First-principles data

r²SCAN+rVV10 with HSE06 band edges gives Sn(100) on HfO2(111) (baddeleyite structure) a Schottky barrier Φ_n of 1.63 eV. r²SCAN+rVV10 with HSE06 band edges predicts that I4/mcm Mo5Ge3(110) on P3121 AlAsO4(01-12) (remark: this method failed a lab check: a barrier's change between two metals on one substrate) has a Schottky barrier Φ_n of 1.68 eV and a Schottky barrier Φ_p of 4.55 eV. r²SCAN with HSE06 band edges gives Ni2Si on CdZnTe2(110) (remark: this method failed a lab check: a barrier's change between two contacts on one III–V crystal; this method failed a lab check: a barrier's change between two nitrides or other such compounds on Si or Ge) a Schottky barrier Φ_n of 0.549 eV and a Schottky barrier Φ_p of 0.928 eV. r²SCAN+rVV10 with HSE06 band edges predicts that NaCl-type ThSe(100) deposited on tetragonal SnO2(100) (remark: this method failed a lab check: a barrier's change between two metals on one substrate) has a Schottky barrier Φ_n of -0.76 eV and a Schottky barrier Φ_p of 3.61 eV. r²SCAN with HSE06 band edges predicts that the Zr6FeAl2/β-Ga2O3(100) interface (remark: this method failed its lab check) has a Schottky barrier Φ_n of 0.04 eV and a Schottky barrier Φ_p of 4.14 eV. r²SCAN with HSE06 band edges predicts that the Rh2Sn/SiGe(100) interface (remark: this method failed its lab check) has a Schottky barrier Φ_n of 0.76 eV and a Schottky barrier Φ_p of 0.27 eV. r²SCAN+rVV10 with HSE06 band edges gives tetragonal V3B2(100) deposited on monoclinic LuNbO4(110) (remark: this method failed a lab check: a barrier's change between two metals on one substrate) a Schottky barrier Φ_n of 0.75 eV and a Schottky barrier Φ_p of 4.45 eV. r²SCAN+rVV10 with HSE06 band edges gives In(101) in contact with TiO2-terminated SrTiO3(001) (cubic perovskite type) a Schottky barrier Φ_n of 0.133 eV. r²SCAN+rVV10 with HSE06 band edges gives the VSe2/GaSe monolayer contact (remark: this method failed a lab check: a barrier's change between two contacts, against spectra) a Schottky barrier Φ_n of 1.739 eV and a Schottky barrier Φ_p of 1.249 eV. r²SCAN+rVV10 with HSE06 band edges gives Fe2P-type Pd2Si(0001) deposited on hexagonal BN(0001) (remark: this method failed a lab check: a barrier's change between two metals on one substrate) a Schottky barrier Φ_n of 2.49 eV and a Schottky barrier Φ_p of 3.02 eV. r²SCAN with HSE06 band edges gives the HfNi2Ga/diamond(110) interface (remark: this method failed its lab check) a Schottky barrier Φ_n of 4.32 eV and a Schottky barrier Φ_p of 0.98 eV. r²SCAN+rVV10 with HSE06 band edges predicts that face-centered cubic Au(111) deposited on orthorhombic GeF2(101) (remark: this method failed a lab check: a barrier's change between two metals on one substrate) has a Schottky barrier Φ_n of 2.41 eV and a Schottky barrier Φ_p of 2.73 eV. r²SCAN with HSE06 band edges predicts that the W2B/diamond(110) interface (remark: this method failed its lab check) has a Schottky barrier Φ_n of 4.16 eV and a Schottky barrier Φ_p of 1.13 eV. r²SCAN with HSE06 band edges gives the NiZn/6H-SiC(000-1) interface (remark: this method failed its lab check) a Schottky barrier Φ_n of 0.87 eV and a Schottky barrier Φ_p of 2.04 eV. r²SCAN with HSE06 band edges gives the Er/GaP(100) interface (remark: this method failed a lab check: a barrier's change between two contacts on one III–V crystal; this method failed a lab check: a barrier's change between two nitrides or other such compounds on Si or Ge; 4f levels left out) a Schottky barrier Φ_n of 0.743 eV and a Schottky barrier Φ_p of 1.49 eV. r²SCAN with HSE06 band edges predicts that the YIn3/CdZnTe2(001) interface (remark: this method failed its lab check) has a Schottky barrier Φ_n of 0.21 eV and a Schottky barrier Φ_p of 1.27 eV.